DFT results

With DFT (r2SCAN), we obtain for Mg2Cu2Ga3 (space group C2/m) a L* value of 86, an a* of 1, a b* of 1 and a C* (CIELAB color) of 2.
With r2SCAN with HSE06 band edges, we obtain for F on O's site in monoclinic RbTaO3 (space group C2/m) (site 4i at 0.33 0 0.91) (remark: further charges may be stable) a transition level ε(+/0) measured from the VBM of 4.38 eV and a transition level ε(+/0) measured down from the CBM of 0.76 eV.
With DFT (r2SCAN), we obtain for CaAg₃Al₅ (space group Cmcm, orthorhombic) an ε2 at 0.5 eV excluding the intraband (Drude) term of 58, an ε2 at 0.75 eV excluding the intraband (Drude) term of 50, an ε2 at 1 eV excluding the intraband (Drude) term of 45, an ε2 at 1.25 eV excluding the intraband (Drude) term of 37, an ε2 at 1.5 eV excluding the intraband (Drude) term of 37 and an ε2 at 2 eV excluding the intraband (Drude) term of 28.
Calculations on Pt₃Bi₂S₂ (space group C2/m, monoclinic) with DFT (r2SCAN) yield a Bader partial charge averaged over Pt sites of -0.26 e, a Bader partial charge averaged over Bi sites of 0.82 e and a Bader partial charge averaged over S sites of -0.43 e.
Calculations on TiIr₄Zn₂Ga (space group P4/mmm, tetragonal) with DFT (r2SCAN) yield a R(450 nm) of 53 %, a R(550 nm) of 49 %, a R(633 nm) of 46 % and a R(650 nm) of 46 %.
Calculations on Mo₃B₄ (space group Immm, orthorhombic) with DFT (PBEsol) yield a compression modulus of 326 GPa.
With SevenNet-0 (machine-learned potential), we obtain for TiCo₇ (space group Fm-3m, cubic) a lowest optical phonon frequency at Γ (imaginary shown as negative) of 107.7 cm-1.
Calculations on BaLiSeF (space group P4/nmm, tetragonal) with r2SCAN-L yield a me* of 0.66 m0.
With DFT (r2SCAN), we obtain for HfO₂ (space group C2/m, monoclinic) a me* of 1.30 m0.
With hybrid DFT (HSE06), we obtain for I-42d CdSiAs2(101) on I-42d MgSiAs2(101), fit 2 (remark: not checked against measurements) a VBO (film − the substrate) of 0.38 eV and a CBO (film − the substrate) of 0.09 eV.
With r2SCAN+U+rVV10, we obtain for KMnTiCl6 (space group C2/c) a formation energy per atom of -1.90 eV/atom.
Calculations on Va_Pt in PtS₂ (space group R-3m, rhombohedral) with hybrid DFT (HSE06) yield a transition level ε(+/0) measured from the VBM of 0.68 eV, a transition level ε(+/0) measured down from the CBM of 1.08 eV, a transition level ε(0/−) measured from the VBM of 1.10 eV, a transition level ε(0/−) measured down from the CBM of 0.66 eV, a transition level ε(−/2−) measured from the VBM of 1.55 eV and a transition level ε(−/2−) measured down from the CBM of 0.21 eV.
With hybrid DFT (HSE06), we obtain for C₅H₇N₃OS (space group P-1, triclinic) a calculated Eg of 5.05 eV.
Calculations on Sr2Rh5Bi4 (space group Fmmm) with DFT (r2SCAN) yield an ε2 at 0.5 eV excluding the intraband (Drude) term of 62, an ε2 at 0.75 eV excluding the intraband (Drude) term of 49, an ε2 at 1 eV excluding the intraband (Drude) term of 25, an ε2 at 1.25 eV excluding the intraband (Drude) term of 18, an ε2 at 1.5 eV excluding the intraband (Drude) term of 17 and an ε2 at 2 eV excluding the intraband (Drude) term of 15.
Calculations on Sn₅AsTe₄ (space group I4/mmm, tetragonal) with r2SCAN+rVV10 yield an ε2 at 3 eV excluding the intraband (Drude) term of 15 and an ε2 at 5 eV excluding the intraband (Drude) term of 2.5.
Calculations on La2Pd3GaAl4 (space group P-4m2) with DFT (r2SCAN) yield an ε′(633 nm) of -5.8 and a dielectric loss factor ε″ at 633 nm wavelength of 15.